{"formula": "Be₃HgZn₂Te₆", "sg": "P3m1", "xc": "DFT (r2SCAN)", "unit-cell volume [Å³]": 319.4, "number of atoms in the cell": 12}
{"formula": "Cd₃SbBrCl₂", "sg": "Pm", "xc": "DFT (r2SCAN)", "unit-cell volume [Å³]": 238.2, "number of atoms in the cell": 7, "volume per atom [Å³]": 34.02}